Calculated properties

Task: estimate the DFT (r2SCAN) result for intermetallic TiCrPt₆ in No. 123.
Answer: bulk modulus 245 GPa

Task: estimate the DFT (r2SCAN) result for Pt₂PdSi (platinum palladium silicide) in No. 63.
Answer: bulk modulus 219 GPa

Q: What does hybrid DFT (HSE06) give for HfPdPb in F-43m?
A: The bulk modulus is 125 GPa.

In experiments on LaS (Fm-3m), the bulk modulus is 83 GPa (fcc).
Q: What does r2SCAN+rVV10 give for B1 LaS?
A: The bulk modulus is 88 GPa.

Q: What does r2SCAN+rVV10 give for PN₄H₈I in No. 125?
A: The bulk modulus is 13 GPa.

Task: estimate the DFT-PBEsol result for intermetallic TiCdMg₂ in No. 123 (remark: doubtful: differences from other cells or methods may come from unequal k-meshes, smearings or other settings).
Answer: bulk modulus 67 GPa

Task: estimate the r2SCAN+rVV10 result for MgHg₂Te₃ (magnesium mercury telluride) in No. 9.
Answer: bulk modulus 41 GPa

Task: estimate the r2SCAN+rVV10 result for ZnInGaTe2S2 in C2.
Answer: bulk modulus 40 GPa

Task: estimate the r2SCAN+rVV10 result for KTl₅Br₆ (potassium thallium bromide) in No. 12.
Answer: bulk modulus 21 GPa

Q: What does r2SCAN+rVV10 give for Ti5P2Te4 in R-3m?
A: The bulk modulus is 62 GPa.

Task: estimate the r2SCAN+rVV10 result for Cu₄O₃ (copper oxide) in No. 141.
Answer: bulk modulus 144 GPa

Q: What does DFT-PBEsol give for UNiP₂ (uranium nickel phosphide) in No. 129?
A: The bulk modulus is 157 GPa.

Q: What does DFT (r2SCAN) give for intermetallic PdCu₅Ga₂ in No. 55?
A: The bulk modulus is 155 GPa.

Q: What does EAM (force field) give for intermetallic Fe₂Pt₃Ni in No. 123?
A: The bulk modulus is 213 GPa.